At the r2SCAN+rVV10 level, C4HF3N2O [P21/c] shows a VB1–VB2 splitting of 0.00 eV. According to r2SCAN+rVV10, SrSc2Se4 [P2/m] has a VB1–VB2 splitting of 0.10 eV.